Simulation summary

At the r²SCAN+rVV10 level, Ag1 Bi1 Br5 Na1 in C2/c, #15 shows a V$_{zz}$(Bi) of -10.7 ×10²¹ V/m², a Bi quadrupolar asymmetry parameter η$_Q$ of 0.96, a magnitude of e²qQ/h at the Bi site of 109 MHz and a highest Bi NQR frequency of 16.8 MHz. At the DFT (r2SCAN) level, Cu4 Ni5 Pt4 in I4/m, #87 shows a V$_{zz}$(Cu) of -1.02 ×10²¹ V/m², a Cu quadrupolar asymmetry parameter η$_Q$ of 0.72, a magnitude of e²qQ/h at the Cu site of 5.41 MHz and a highest Cu NQR frequency of 2.93 MHz. According to DFT (r2SCAN), Ca2PdNbO6 in P21/m has a V$_{zz}$(Nb) of -5.96 ×10²¹ V/m², a Nb quadrupolar asymmetry parameter η$_Q$ of 0.61, a magnitude of e²qQ/h at the Nb site of 46.2 MHz and a highest Nb NQR frequency of 7.46 MHz. At the DFT (r2SCAN) level, Ir3 Mn2 Rh4 in C2/m, #12 shows a V$_{zz}$(Mn) of -0.54 ×10²¹ V/m², a magnitude of e²qQ/h at the Mn site of 4.29 MHz and a highest Mn NQR frequency of 1.28 MHz. According to DFT (r2SCAN), Mn1 Nb2 Ta5 in Pbam, #55 has a V$_{zz}$(Nb) of -0.81 ×10²¹ V/m², a Nb quadrupolar asymmetry parameter η$_Q$ of 0.03, a magnitude of e²qQ/h at the Nb site of 6.27 MHz, a highest Nb NQR frequency of 1.04 MHz, a V$_{zz}$(Mn) of 1.98 ×10²¹ V/m² and a Mn quadrupolar asymmetry parameter η$_Q$ of 0.63. According to DFT (r2SCAN), Al3 Ni2 Ti1 in P4/mmm, #123 has a V$_{zz}$(Ti) of 3.35 ×10²¹ V/m², a Ti quadrupolar asymmetry parameter η$_Q$ of 0.00, a magnitude of e²qQ/h at the Ti site of 20.0 MHz, a highest Ti NQR frequency of 4.29 MHz, a V$_{zz}$(Ni) of 1.06 ×10²¹ V/m² and a Ni quadrupolar asymmetry parameter η$_Q$ of 0.00. At the DFT (r2SCAN) level, Pd9 Sb2 Sc1 in P4/mmm, #123 shows a V$_{zz}$(Sc) of 0.76 ×10²¹ V/m², a Sc quadrupolar asymmetry parameter η$_Q$ of 0.00, a magnitude of e²qQ/h at the Sc site of 4.06 MHz, a highest Sc NQR frequency of 0.870 MHz, a V$_{zz}$(Sb) of 2.79 ×10²¹ V/m² and a Sb quadrupolar asymmetry parameter η$_Q$ of 0.00. At the DFT (r2SCAN) level, CaYCu2 in Amm2 shows a V$_{zz}$(Ca) of -0.60 ×10²¹ V/m², a Ca quadrupolar asymmetry parameter η$_Q$ of 0.80, a magnitude of e²qQ/h at the Ca site of 0.593 MHz, a highest Ca NQR frequency of 0.119 MHz, a V$_{zz}$(Y) of 3.59 ×10²¹ V/m² and an Y quadrupolar asymmetry parameter η$_Q$ of 0.76. According to r²SCAN+U, Ca5MnO6 in C2/m has a V$_{zz}$(Mn) of -0.27 ×10²¹ V/m², a Mn quadrupolar asymmetry parameter η$_Q$ of 0.57, a magnitude of e²qQ/h at the Mn site of 2.17 MHz and a highest Mn NQR frequency of 0.617 MHz. At the r²SCAN+rVV10 level, Al1 Hg1 I1 Te1 in P3m1, #156 shows a V$_{zz}$(Al) of -1.58 ×10²¹ V/m², an Al quadrupolar asymmetry parameter η$_Q$ of 0.00, a magnitude of e²qQ/h at the Al site of 5.59 MHz, a highest Al NQR frequency of 1.68 MHz, a V$_{zz}$(Te) of -17.9 ×10²¹ V/m² and a Te quadrupolar asymmetry parameter η$_Q$ of 0.00. At the r²SCAN+rVV10 level, Ba1 Fr1 Nb1 S4 in P2$_1$/m, #11 shows a V$_{zz}$(Fr) of 9.50 ×10²¹ V/m², a Fr quadrupolar asymmetry parameter η$_Q$ of 0.04, a V$_{zz}$(Ba) of -7.91 ×10²¹ V/m², a Ba quadrupolar asymmetry parameter η$_Q$ of 0.75, a magnitude of e²qQ/h at the Ba site of 45.1 MHz and a highest Ba NQR frequency of 24.6 MHz. At the r²SCAN+rVV10 level, Rb6 Sc1 Se4 in P6$_3$mc, #186 shows a V$_{zz}$(Sc) of -0.11 ×10²¹ V/m², a Sc quadrupolar asymmetry parameter η$_Q$ of 0.00, a magnitude of e²qQ/h at the Sc site of 0.593 MHz and a highest Sc NQR frequency of 0.127 MHz.